formula, space group, functional, unit cell volume (Z = 2) [Å³]
hexagonal Nb2Mn3Ga, "P63/mmc, #194", r2SCAN, 176.6